With r²SCAN, we obtain for ZrGeO4 in I41/a a volume of the conventional unit cell (Z = 4) of 251.5 Å³.
Calculations on tetragonal NdB4 in P4/mbm, No. 127 with AM05 yield a unit cell volume of 210.8 Å³, a number of formula units Z of 4 and a volume per atom of 10.54 Å³.
With r²SCAN, we obtain for hexagonal Sc2Al in P6_3/mmc, No. 194 a cell volume (Z = 2) of 127.7 Å³.
With BEEF-vdW, we obtain for rhombohedral CsGeBr3 in R3m, No. 160 a conventional cell volume (hexagonal axes, Z = 3) of 607.2 Å³.
Calculations on tetragonal ReNi2Pd2Cu3 in P4mm, No. 99 with GGA-PBEsol yield a volume of the conventional unit cell of 98.70 Å³ and a number of formula units Z of 1.
With r²SCAN, we obtain for α-quartz-type BeF2 a unit cell volume of 97.47 Å³ and a number of formula units Z of 3.
With PET-OMAD-S (machine-learned potential), we obtain for trigonal MgHg5S3Te3 in P3m1, No. 156 a cell volume V of 354.2 Å³, a number of formula units Z of 1 and a volume per atom of 29.51 Å³.
With SevenNet-l3i5 (machine-learned potential), we obtain for ε-Fe3C a cell volume of 81.17 Å³, a number of atoms in the cell of 8 and a volume per atom of 10.15 Å³.